Calculated properties

ScNi5 in P6/mmm / r²SCAN / maximum phonon frequency: 393 1/cm / mean phonon frequency: 198 1/cm / Debye characteristic temperature from the first moment of the phonon spectrum: 380 K / maximum phonon gap: 0 1/cm / ZPE: 36.8 meV per atom / heat capacity per unit mass at constant volume and 298 K: 0.406 J g⁻¹ K⁻¹
Mg2SbN in P63/mmc / r²SCAN / maximum phonon frequency: 629 1/cm / mean phonon frequency: 284 1/cm / Debye characteristic temperature from the first moment of the phonon spectrum: 544 K / maximum phonon gap: 13 1/cm / ZPE: 52.7 meV per atom / heat capacity per unit mass at constant volume and 298 K: 0.449 J g⁻¹ K⁻¹
Sr(OH)2·H2O in Pmc21 / r2SCAN+rVV10 / maximum phonon frequency: 3779 1/cm / highest zone-centre LO frequency: 3778 1/cm / mean phonon frequency: 968 1/cm / Debye characteristic temperature from the first moment of the phonon spectrum: 1857 K / maximum phonon gap: 1104 1/cm / ZPE: 180.0 meV per atom
AgFMoO3 in P21/m, No. 11 / r²SCAN / maximum phonon frequency: 1013 1/cm / highest zone-centre LO frequency: 1012 1/cm / mean phonon frequency: 320 1/cm / Debye characteristic temperature from the first moment of the phonon spectrum: 614 K / maximum phonon gap: 128 1/cm / ZPE: 59.6 meV per atom
Ba3InS4Cl in I4/mcm / r2SCAN+rVV10 / maximum phonon frequency: 379 1/cm / highest zone-centre LO frequency: 379 1/cm / mean phonon frequency: 148 1/cm / Debye characteristic temperature from the first moment of the phonon spectrum: 283 K / maximum phonon gap: 119 1/cm / ZPE: 27.4 meV per atom
BGaO4Pb in Pnma, No. 62 / r²SCAN / maximum phonon frequency: 1341 1/cm / highest zone-centre LO frequency: 1341 1/cm / mean phonon frequency: 456 1/cm / Debye characteristic temperature from the first moment of the phonon spectrum: 874 K / maximum phonon gap: 268 1/cm / ZPE: 84.7 meV per atom
AlNaTe2 in I4/mcm, No. 140 / r2SCAN+rVV10 / maximum phonon frequency: 369 1/cm / mean phonon frequency: 140 1/cm / Debye characteristic temperature from the first moment of the phonon spectrum: 268 K / maximum phonon gap: 95 1/cm / ZPE: 26.0 meV per atom / heat capacity per unit mass at constant volume and 298 K: 0.310 J g⁻¹ K⁻¹
Fe5Ni2 in I4/mmm, No. 139 / r²SCAN / maximum phonon frequency: 313 1/cm / mean phonon frequency: 211 1/cm / Debye characteristic temperature from the first moment of the phonon spectrum: 404 K / maximum phonon gap: 0 1/cm / ZPE: 39.2 meV per atom / heat capacity per unit mass at constant volume and 298 K: 0.401 J g⁻¹ K⁻¹
GaAlCrF6 in C2 / r2SCAN+U / maximum phonon frequency: 653 1/cm / highest zone-centre LO frequency: 653 1/cm
C15 Mo2Zr / r²SCAN / maximum phonon frequency: 320 1/cm / mean phonon frequency: 177 1/cm / Debye characteristic temperature from the first moment of the phonon spectrum: 340 K / maximum phonon gap: 0 1/cm / ZPE: 32.9 meV per atom / heat capacity per unit mass at constant volume and 298 K: 0.248 J g⁻¹ K⁻¹
Ag2CdSeSiTe3 in Cm, No. 8 / r2SCAN+rVV10 / maximum phonon frequency: 391 1/cm / highest zone-centre LO frequency: 390 1/cm / mean phonon frequency: 130 1/cm / Debye characteristic temperature from the first moment of the phonon spectrum: 250 K / maximum phonon gap: 158 1/cm / ZPE: 24.2 meV per atom
SrCr2SnO6 in R3 / r2SCAN+U / maximum phonon frequency: 720 1/cm / highest zone-centre LO frequency: 718 1/cm / mean phonon frequency: 367 1/cm / Debye characteristic temperature from the first moment of the phonon spectrum: 705 K / maximum phonon gap: 34 1/cm / ZPE: 68.3 meV per atom
kesterite-type Cu2Se4SiZn / r²SCAN / maximum phonon frequency: 406 1/cm / highest zone-centre LO frequency: 405 1/cm / mean phonon frequency: 173 1/cm / Debye characteristic temperature from the first moment of the phonon spectrum: 332 K / maximum phonon gap: 145 1/cm / ZPE: 32.2 meV per atom
N3WY in Cmcm, No. 63 / r²SCAN / maximum phonon frequency: 983 1/cm / highest zone-centre LO frequency: 981 1/cm / mean phonon frequency: 393 1/cm / Debye characteristic temperature from the first moment of the phonon spectrum: 754 K / maximum phonon gap: 21 1/cm / ZPE: 73.1 meV per atom
G-phase Al16Co7Hf6 / r²SCAN / maximum phonon frequency: 414 1/cm / mean phonon frequency: 240 1/cm / Debye characteristic temperature from the first moment of the phonon spectrum: 460 K / maximum phonon gap: 25 1/cm / ZPE: 44.6 meV per atom / heat capacity per unit mass at constant volume and 298 K: 0.333 J g⁻¹ K⁻¹
F3InV in Pm-3m, No. 221 / r2SCAN+U / maximum phonon frequency: 502 1/cm / highest zone-centre LO frequency: 492 1/cm / mean phonon frequency: 194 1/cm / Debye characteristic temperature from the first moment of the phonon spectrum: 373 K / maximum phonon gap: 74 1/cm / ZPE: 36.1 meV per atom
MnFeF5·2H2O in Imma / r2SCAN+U / maximum phonon frequency: 3684 1/cm / highest zone-centre LO frequency: 3684 1/cm / mean phonon frequency: 715 1/cm / Debye characteristic temperature from the first moment of the phonon spectrum: 1372 K / maximum phonon gap: 1890 1/cm / ZPE: 133.0 meV per atom
CN2Sn in P63/mmc, No. 194 / r²SCAN (remark: has imaginary modes; may be too low, without LO-TO splitting) / maximum phonon frequency: 2156 1/cm
AlAs2In in R3m, No. 160 / r2SCAN+rVV10 / maximum phonon frequency: 378 1/cm / highest zone-centre LO frequency: 378 1/cm / mean phonon frequency: 191 1/cm / Debye characteristic temperature from the first moment of the phonon spectrum: 367 K / maximum phonon gap: 57 1/cm / ZPE: 35.5 meV per atom
BaBiF6 in P42/mcm, No. 132 / r²SCAN (remark: has imaginary modes; may be too low, without LO-TO splitting) / maximum phonon frequency: 500 1/cm
half-Heusler FeSbTi / r²SCAN / maximum phonon frequency: 261 1/cm / mean phonon frequency: 184 1/cm / Debye characteristic temperature from the first moment of the phonon spectrum: 353 K / maximum phonon gap: 25 1/cm / ZPE: 34.2 meV per atom / heat capacity per unit mass at constant volume and 298 K: 0.309 J g⁻¹ K⁻¹
Hf2N4Zr in Cmcm, No. 63 / r²SCAN / maximum phonon frequency: 736 1/cm / highest zone-centre LO frequency: 728 1/cm / mean phonon frequency: 362 1/cm / Debye characteristic temperature from the first moment of the phonon spectrum: 694 K / maximum phonon gap: 0 1/cm / ZPE: 67.3 meV per atom
BaO7SrTa2 in Immm, No. 71 / r²SCAN / maximum phonon frequency: 901 1/cm / highest zone-centre LO frequency: 865 1/cm / mean phonon frequency: 321 1/cm / Debye characteristic temperature from the first moment of the phonon spectrum: 617 K / maximum phonon gap: 0 1/cm / ZPE: 59.8 meV per atom
LaCoTeO6 in P312 / r2SCAN+U / maximum phonon frequency: 732 1/cm / highest zone-centre LO frequency: 731 1/cm / mean phonon frequency: 393 1/cm / Debye characteristic temperature from the first moment of the phonon spectrum: 755 K / maximum phonon gap: 96 1/cm / ZPE: 73.2 meV per atom